Nb2Pt3 [Immm] was studied in r²SCAN, where its volume of the conventional unit cell equals 160.6 Å³ and its number of formula units Z equals 2.
Within r²SCAN, Pd13Ge2 [P-1] is found to have a conventional cell volume of 224.6 Å³ and a number of atoms in the cell of 15.
Within r2SCAN+D3(BJ), rhombohedral Y$_{3}$InTe$_{6}$ [R3m, No. 160] is found to have a unit cell volume (hexagonal axes) of 1015 Å³ and a number of atoms in the cell of 30.
Within SevenNet-0 (machine-learned potential), tetragonal MnW$_{3}$V$_{8}$ [P-4m2, No. 115] is found to have a cell volume V of 167.8 Å³ and a number of atoms in the cell of 12.